Computed values

r2SCAN meta-GGA gives melilite-type Ba2ZnGe2OS6 a linear thermal expansion coefficient α_a at 300 K of 9.1 10⁻⁶/K, an α_b (300 K) of 9.1 10⁻⁶/K and a lattice thermal expansion coefficient (1/c)(dc/dT) at 300 K of 13.7 10⁻⁶/K.